Q: What does PBE0 give for CaMg3AsSe2Cl [Immm]?
A: The cell volume V is 357.2 Å³, the number of atoms in the cell is 16 and the volume per atom is 22.33 Å³.

Q: What does MACE-MPA-0 (machine-learned potential) give for ZrTaSi2 [P4/mmm]?
A: The cell volume V (Z = 1) is 71.71 Å³ and the volume per atom is 17.93 Å³.